Q: What does BEEF-vdW give for GeBi4STe6 (P-3m1)?
A: The volume of the conventional unit cell is 412.9 Å³ and the number of atoms in the cell is 12.

Task: estimate the HSE06 result for Nb2CoRuAl (C2/c).
Answer: volume of the conventional unit cell (20 atoms) 302.5 Å³

Task: estimate the r2SCAN+rVV10 result for Cs3Rb2AgCl6 (C2/m).
Answer: volume of the conventional unit cell 830.4 Å³, number of atoms in the cell 24 and volume per atom 34.60 Å³

Task: estimate the PBEsol result for yavapaiite-type BaGeP2O8.
Answer: volume of the conventional unit cell 313.6 Å³ and number of formula units Z 2

Q: What does MACE-MPA-0 (machine-learned potential) give for NiSn2 (P-3m1)?
A: The volume of the conventional unit cell is 63.23 Å³, the number of atoms in the cell is 3 and the volume per atom is 21.08 Å³.

Q: What does HSE06 give for Cs2MnCl4Br2 (I4/mmm)?
A: The volume of the conventional unit cell (Z = 2) is 598.6 Å³ and the volume per atom is 33.26 Å³.

Task: estimate the r2SCAN+rVV10 result for AgAuCF6 (P-1).
Answer: volume of the conventional unit cell 974.9 Å³, number of formula units Z 8 and volume per atom 13.54 Å³

Task: estimate the r2SCAN result for ThNi2P2 (I4/mmm).
Answer: volume of the conventional unit cell (10 atoms) 154.3 Å³

Q: What does LDA give for orthorhombic PtSi (Pnma)?
A: The volume of the conventional unit cell (Z = 4) is 118.1 Å³ and the volume per atom is 14.76 Å³.

Q: What does r2SCAN give for RbNi4Pb4Bi8 (P2_1)?
A: The volume of the conventional unit cell is 1135 Å³, the number of formula units Z is 2 and the volume per atom is 33.39 Å³.

Task: estimate the r2SCAN+U result for Na4Cu3GaO8 (P2/m).
Answer: volume of the conventional unit cell (16 atoms) 174.6 Å³

Task: estimate the HSE06 result for YPtNi (Imma).
Answer: volume of the conventional unit cell (Z = 4) 202.0 Å³ and volume per atom 16.84 Å³

Task: estimate the LDA result for Fe2MnPd3Ni2 (Pmmm) (remark: not the ground state).
Answer: volume of the conventional unit cell 96.14 Å³ and number of atoms in the cell 8

Task: estimate the PBE result for CdZnO2 (R3m).
Answer: volume of the conventional unit cell (hexagonal axes) 175.2 Å³ and number of formula units Z 3

Q: What does r2SCAN0 give for Sr8Ca7CrO16 (Cm)?
A: The volume of the conventional unit cell (Z = 2) is 963.8 Å³ and the volume per atom is 15.06 Å³.

Q: What does r2SCAN+U give for CuCo2(AsO4)2 (P-1)?
A: The volume of the conventional unit cell is 156.5 Å³ and the number of formula units Z is 1.

Q: What does r2SCAN+rVV10 give for Ge2AsTe4 (C2/m)?
A: The volume of the conventional unit cell (14 atoms) is 391.4 Å³.

Q: What does PBEsol give for HgCd3S2Se2 (Pmm2)?
A: The volume of the conventional unit cell is 213.2 Å³, the number of formula units Z is 1 and the volume per atom is 26.66 Å³.

Q: What does r2SCAN give for V4P3N (P6_3/mmc)?
A: The volume of the conventional unit cell (Z = 2) is 192.2 Å³ and the volume per atom is 12.01 Å³.

Q: What does r2SCAN give for BaAgSbO4 (P-42c)?
A: The volume of the conventional unit cell (14 atoms) is 322.1 Å³.

Q: What does revPBE give for wurtzite InAs (P63mc)?
A: The volume of the conventional unit cell is 123.6 Å³ and the number of atoms in the cell is 4.

Task: estimate the rev-vdW-DF2 result for MgSiN2 (P-6m2).
Answer: volume of the conventional unit cell (Z = 1) 53.03 Å³ and volume per atom 13.26 Å³

Task: estimate the PBE result for CaSiN2 (I-42d).
Answer: volume of the conventional unit cell 196.0 Å³, number of atoms in the cell 16 and volume per atom 12.25 Å³

Task: estimate the r2SCAN result for Ti4V5MnFe14Si8 (F-43m).
Answer: volume of the conventional unit cell 1446 Å³, number of formula units Z 4 and volume per atom 11.30 Å³

Task: estimate the r2SCAN result for RhPTe (P2_13).
Answer: volume of the conventional unit cell (Z = 4) 223.1 Å³ and volume per atom 18.59 Å³

Task: estimate the PBEsol result for Sc2SeS (R-3m).
Answer: volume of the conventional unit cell (hexagonal axes) 220.2 Å³ and number of formula units Z 3

Q: What does PBEsol give for BiSi3 (Im-3m)?
A: The volume of the conventional unit cell is 163.2 Å³, the number of formula units Z is 2 and the volume per atom is 20.39 Å³.

Task: estimate the r2SCAN result for Fe2C (I4/mcm).
Answer: volume of the conventional unit cell (12 atoms) 106.9 Å³

Task: estimate the r2SCAN+D3(BJ) result for Ca2CdI5Br (Cm).
Answer: volume of the conventional unit cell (Z = 2) 685.4 Å³

Q: What does PET-OMat-S+D3(BJ) (machine-learned potential) give for Sc2Sb2S3Te3 (Cm)?
A: The volume of the conventional unit cell is 532.7 Å³ and the number of atoms in the cell is 20.

Q: What does PET-OMAD-S (machine-learned potential) give for Li2AuSn (F-43m)?
A: The volume of the conventional unit cell (Z = 4) is 266.1 Å³ and the volume per atom is 16.63 Å³.

Task: estimate the LDA result for SnZn3Se2Te2 (Amm2).
Answer: volume of the conventional unit cell (16 atoms) 417.0 Å³ and volume per atom 26.06 Å³